Simulation summary

r2SCAN gives Sr2Au5Zn5 [Pmmm] a bare intraband plasma frequency ħω_p of 6.12 eV, a smallest principal Drude plasma energy ħω_p of 4.98 eV, a lowest-energy plasmon of 8.32 eV, a LSPR quality factor −ε′/ε″ (λ = 633 nm) of 1.3, a solar-weighted absorptance of an optically thick sample of 23 % and a T_lum (film thickness 10 nm) of 37 %.
r2SCAN predicts that Rh3CuZn4 [I4/mmm] has a bare intraband plasma frequency ħω_p of 5.41 eV, a smallest principal Drude plasma energy ħω_p of 4.91 eV, a lowest-energy plasmon of 13.44 eV, a LSPR quality factor −ε′/ε″ (λ = 633 nm) of 0.26, a solar-weighted absorptance of an optically thick sample of 40 % and a T_lum (film thickness 10 nm) of 27 %.
r2SCAN gives Ba2Ca3Al5Sn [P-6m2] a bare intraband plasma frequency ħω_p of 2.15 eV, a smallest principal Drude plasma energy ħω_p of 1.51 eV, a lowest-energy plasmon of 10.99 eV, a solar-weighted absorptance of an optically thick sample of 44 %, a T_lum (film thickness 10 nm) of 24 % and a width of the hyperbolic frequency range of 0.00 eV.
r2SCAN predicts that Hf2Pt3 [Cmcm] has a bare intraband plasma frequency ħω_p of 4.29 eV, a smallest principal Drude plasma energy ħω_p of 3.93 eV, a lowest-energy plasmon of 12.66 eV, a solar-weighted absorptance of an optically thick sample of 51 %, a T_lum (film thickness 10 nm) of 40 % and a width of the hyperbolic frequency range of 0.00 eV.
r2SCAN predicts that Pt3Au2In8 [Cmmm] has a bare intraband plasma frequency ħω_p of 5.76 eV, a smallest principal Drude plasma energy ħω_p of 5.34 eV, a lowest-energy plasmon of 11.90 eV, a LSPR quality factor −ε′/ε″ (λ = 633 nm) of 0.48, a solar-weighted absorptance of an optically thick sample of 30 % and a T_lum (film thickness 10 nm) of 22 %.
r2SCAN predicts that Co8In [I4/mmm] has a bare intraband plasma frequency ħω_p of 5.62 eV, a smallest principal Drude plasma energy ħω_p of 5.29 eV, a lowest-energy plasmon of 12.75 eV, a LSPR quality factor −ε′/ε″ (λ = 633 nm) of 0.54, a solar-weighted absorptance of an optically thick sample of 30 % and a T_lum (film thickness 10 nm) of 21 %.
r2SCAN gives SrAu2 [I41/amd] a bare intraband plasma frequency ħω_p of 4.19 eV, a smallest principal Drude plasma energy ħω_p of 3.54 eV, a lowest-energy plasmon of 7.91 eV, a solar-weighted absorptance of an optically thick sample of 49 %, a T_lum (film thickness 10 nm) of 36 % and a width of the hyperbolic frequency range of 0.00 eV.
r2SCAN gives Ti2NbB6 [P6/mmm] a bare intraband plasma frequency ħω_p of 6.23 eV, a lowest-energy plasmon of 23.35 eV, a solar-weighted absorptance of an optically thick sample of 41 %, a T_lum (film thickness 10 nm) of 23 %, a width of the hyperbolic frequency range of 0.00 eV and an average interband ε₂ between 800 and 2500 nm of 20.
r2SCAN gives Hf3CoNi2 [P4/mmm] a bare intraband plasma frequency ħω_p of 4.84 eV, a smallest principal Drude plasma energy ħω_p of 3.90 eV, a lowest-energy plasmon of 14.61 eV, a solar-weighted absorptance of an optically thick sample of 43 %, a T_lum (film thickness 10 nm) of 33 % and a width of the hyperbolic frequency range of 0.00 eV.
r2SCAN predicts that LaYRhCu [Amm2] has a bare intraband plasma frequency ħω_p of 3.80 eV, a smallest principal Drude plasma energy ħω_p of 3.02 eV, a lowest-energy plasmon of 11.68 eV, a LSPR quality factor −ε′/ε″ (λ = 633 nm) of 0.11, a solar-weighted absorptance of an optically thick sample of 43 % and a T_lum (film thickness 10 nm) of 28 %.
r2SCAN predicts that CaAu3Ga [Pa-3] has a bare intraband plasma frequency ħω_p of 2.61 eV, a lowest-energy plasmon of 11.04 eV, a LSPR quality factor −ε′/ε″ (λ = 633 nm) of 0.56, a solar-weighted absorptance of an optically thick sample of 33 %, a T_lum (film thickness 10 nm) of 24 % and an average interband ε₂ between 800 and 2500 nm of 53.
r2SCAN gives Ta2Nb10InSn3 [Pmmm] a bare intraband plasma frequency ħω_p of 3.12 eV, a smallest principal Drude plasma energy ħω_p of 3.04 eV, a lowest-energy plasmon of 19.19 eV, a solar-weighted absorptance of an optically thick sample of 40 %, a T_lum (film thickness 10 nm) of 19 % and a width of the hyperbolic frequency range of 0.00 eV.
r2SCAN gives ScCo2Ga [Fm-3m] a bare intraband plasma frequency ħω_p of 3.53 eV, a lowest-energy plasmon of 15.57 eV, a solar-weighted absorptance of an optically thick sample of 47 %, a T_lum (film thickness 10 nm) of 22 % and an average interband ε₂ between 800 and 2500 nm of 24.
r2SCAN+rVV10 predicts that La3SeS2 [P-3m1] has a bare intraband plasma frequency ħω_p of 4.84 eV, a lowest-energy plasmon of 11.67 eV, a LSPR quality factor −ε′/ε″ (λ = 633 nm) of 1.3, a solar-weighted absorptance of an optically thick sample of 39 %, a T_lum (film thickness 10 nm) of 77 % and a width of the hyperbolic frequency range of 0.00 eV.
r2SCAN gives MgRu3Si2 [P4/mmm] a bare intraband plasma frequency ħω_p of 6.25 eV, a smallest principal Drude plasma energy ħω_p of 4.52 eV, a solar-weighted absorptance of an optically thick sample of 42 %, a T_lum (film thickness 10 nm) of 39 % and an average interband ε₂ between 800 and 2500 nm of 15.
r2SCAN predicts that Ca2Mg2Cu [Ibam] has a bare intraband plasma frequency ħω_p of 4.07 eV, a smallest principal Drude plasma energy ħω_p of 3.53 eV, a lowest-energy plasmon of 9.78 eV, a LSPR quality factor −ε′/ε″ (λ = 633 nm) of 1.9, a solar-weighted absorptance of an optically thick sample of 22 % and a T_lum (film thickness 10 nm) of 44 %.
r2SCAN gives ScRu3B4 [Cmcm] a bare intraband plasma frequency ħω_p of 2.29 eV, a smallest principal Drude plasma energy ħω_p of 1.15 eV, a lowest-energy plasmon of 23.51 eV, a solar-weighted absorptance of an optically thick sample of 51 %, a T_lum (film thickness 10 nm) of 19 % and a width of the hyperbolic frequency range of 0.19 eV.
r2SCAN predicts that TiMnNi2Pt2Al2 [P-4m2] has a bare intraband plasma frequency ħω_p of 4.55 eV, a smallest principal Drude plasma energy ħω_p of 2.90 eV, a lowest-energy plasmon of 17.39 eV, a solar-weighted absorptance of an optically thick sample of 46 %, a T_lum (film thickness 10 nm) of 22 % and a width of the hyperbolic frequency range of 0.00 eV.
r2SCAN+rVV10 predicts that Y4Sb3Te [Pmmm] has a bare intraband plasma frequency ħω_p of 3.55 eV, a lowest-energy plasmon of 0.94 eV, a width of the transparency window above the plasmon of 0.00 eV, a solar-weighted absorptance of an optically thick sample of 63 %, a T_lum (film thickness 10 nm) of 39 % and a width of the hyperbolic frequency range of 0.00 eV.
r2SCAN gives Zr5SnP2 [I4/mcm] a bare intraband plasma frequency ħω_p of 2.37 eV, a lowest-energy plasmon of 17.66 eV, a solar-weighted absorptance of an optically thick sample of 46 %, a T_lum (film thickness 10 nm) of 30 %, a width of the hyperbolic frequency range of 0.00 eV and an average interband ε₂ between 800 and 2500 nm of 37.
r2SCAN predicts that WIr2 [Cmcm] has a bare intraband plasma frequency ħω_p of 5.50 eV, a smallest principal Drude plasma energy ħω_p of 5.03 eV, a lowest-energy plasmon of 14.31 eV, a solar-weighted absorptance of an optically thick sample of 34 %, a T_lum (film thickness 10 nm) of 13 % and a width of the hyperbolic frequency range of 0.00 eV.
r2SCAN predicts that V3P [I-4] has a bare intraband plasma frequency ħω_p of 1.68 eV, a smallest principal Drude plasma energy ħω_p of 1.61 eV, a lowest-energy plasmon of 21.83 eV, a solar-weighted absorptance of an optically thick sample of 38 %, a T_lum (film thickness 10 nm) of 16 % and a width of the hyperbolic frequency range of 0.00 eV.
r2SCAN gives YRuRhGa2 [I-4m2] a bare intraband plasma frequency ħω_p of 2.43 eV, a smallest principal Drude plasma energy ħω_p of 2.02 eV, a lowest-energy plasmon of 14.51 eV, a LSPR quality factor −ε′/ε″ (λ = 633 nm) of 0.09, a solar-weighted absorptance of an optically thick sample of 43 % and a T_lum (film thickness 10 nm) of 27 %.
r2SCAN gives SrAcPd2 [Amm2] a bare intraband plasma frequency ħω_p of 4.04 eV, a smallest principal Drude plasma energy ħω_p of 3.67 eV, a lowest-energy plasmon of 6.57 eV, a LSPR quality factor −ε′/ε″ (λ = 633 nm) of 0.03, a solar-weighted absorptance of an optically thick sample of 48 % and a T_lum (film thickness 10 nm) of 36 %.